Calculated properties

With r²SCAN, we obtain for Sr2Rh4GaSb3 (strontium rhodium gallium antimonide) in P-4m2 a plasma frequency ωp of 3.47 eV, an rms Fermi velocity ⟨v_F²⟩^(1/2) of 3.85 ×10⁵ m/s, a ρλ of 17.0 ×10⁻¹⁶ Ω m², a lowest plasma frequency ωp of 2.80 eV, a largest intraband plasma frequency of 3.76 eV and a best-axis ρλ of 14.3 ×10⁻¹⁶ Ω m². With r²SCAN, we obtain for Pt3Cu6Au in P21/m a plasma frequency ωp of 5.16 eV, an rms Fermi velocity ⟨v_F²⟩^(1/2) of 6.36 ×10⁵ m/s, a ρλ of 12.6 ×10⁻¹⁶ Ω m², a lowest plasma frequency ωp of 4.81 eV, a largest intraband plasma frequency of 5.42 eV and a best-axis ρλ of 11.4 ×10⁻¹⁶ Ω m². With r²SCAN, we obtain for As2 Eu2 O7 in P1 a plasma frequency ωp of 0.15 eV, an rms Fermi velocity ⟨v_F²⟩^(1/2) of 0.09 ×10⁵ m/s, a ρλ of 217 ×10⁻¹⁶ Ω m², a lowest plasma frequency ωp of 0.11 eV, a largest intraband plasma frequency of 0.16 eV and a best-axis ρλ of 179 ×10⁻¹⁶ Ω m². With r²SCAN, we obtain for Pt3 S2 Sb2 in I213 a plasma frequency ωp of 3.01 eV, an rms Fermi velocity ⟨v_F²⟩^(1/2) of 5.99 ×10⁵ m/s and a ρλ of 35.0 ×10⁻¹⁶ Ω m². With r²SCAN, we obtain for Ni5AlAs2 (nickel aluminum arsenide) in Immm a plasma frequency ωp of 4.21 eV, an rms Fermi velocity ⟨v_F²⟩^(1/2) of 3.45 ×10⁵ m/s, a ρλ of 10.8 ×10⁻¹⁶ Ω m², a lowest plasma frequency ωp of 3.20 eV, a largest intraband plasma frequency of 5.09 eV and a best-axis ρλ of 7.84 ×10⁻¹⁶ Ω m². With r²SCAN, we obtain for ScPt6Cu intermetallic in P4/mmm a plasma frequency ωp of 5.41 eV, an rms Fermi velocity ⟨v_F²⟩^(1/2) of 4.20 ×10⁵ m/s, a ρλ of 7.76 ×10⁻¹⁶ Ω m², a lowest plasma frequency ωp of 5.15 eV, a largest intraband plasma frequency of 5.53 eV and a best-axis ρλ of 7.52 ×10⁻¹⁶ Ω m². Calculations on Ba3Pd7Pt2 intermetallic in R-3m with r²SCAN yield a plasma frequency ωp of 1.77 eV, an rms Fermi velocity ⟨v_F²⟩^(1/2) of 1.87 ×10⁵ m/s, a ρλ of 39.2 ×10⁻¹⁶ Ω m², a lowest plasma frequency ωp of 1.64 eV, a largest intraband plasma frequency of 2.00 eV and a best-axis ρλ of 24.5 ×10⁻¹⁶ Ω m². Calculations on Au1 C2 S1 Ta4 in P-6m2 with r²SCAN yield a plasma frequency ωp of 3.99 eV, an rms Fermi velocity ⟨v_F²⟩^(1/2) of 5.65 ×10⁵ m/s, a ρλ of 18.4 ×10⁻¹⁶ Ω m², a lowest plasma frequency ωp of 2.72 eV, a largest intraband plasma frequency of 4.49 eV and a best-axis ρλ of 14.5 ×10⁻¹⁶ Ω m². Calculations on CuGe2SiP4 in I-42m with r²SCAN yield a plasma frequency ωp of 3.78 eV, an rms Fermi velocity ⟨v_F²⟩^(1/2) of 5.42 ×10⁵ m/s, a ρλ of 19.5 ×10⁻¹⁶ Ω m², a lowest plasma frequency ωp of 3.24 eV, a largest intraband plasma frequency of 4.02 eV and a best-axis ρλ of 17.3 ×10⁻¹⁶ Ω m². Calculations on Ca2LaAl intermetallic in P4mm with r²SCAN yield a plasma frequency ωp of 1.56 eV, an rms Fermi velocity ⟨v_F²⟩^(1/2) of 2.69 ×10⁵ m/s, a ρλ of 58.3 ×10⁻¹⁶ Ω m², a lowest plasma frequency ωp of 1.52 eV, a largest intraband plasma frequency of 1.58 eV and a best-axis ρλ of 57.4 ×10⁻¹⁶ Ω m². Calculations on Y2RhCu intermetallic in P4/mmm with r²SCAN yield a plasma frequency ωp of 5.72 eV, an rms Fermi velocity ⟨v_F²⟩^(1/2) of 6.60 ×10⁵ m/s, a ρλ of 10.0 ×10⁻¹⁶ Ω m², a lowest plasma frequency ωp of 5.71 eV, a largest intraband plasma frequency of 5.76 eV and a best-axis ρλ of 9.52 ×10⁻¹⁶ Ω m². Calculations on Zr5Sn3 in P63/mcm with r²SCAN yield a plasma frequency ωp of 2.46 eV, an rms Fermi velocity ⟨v_F²⟩^(1/2) of 3.41 ×10⁵ m/s, a ρλ of 29.5 ×10⁻¹⁶ Ω m², a lowest plasma frequency ωp of 2.10 eV, a largest intraband plasma frequency of 3.07 eV and a best-axis ρλ of 20.1 ×10⁻¹⁶ Ω m².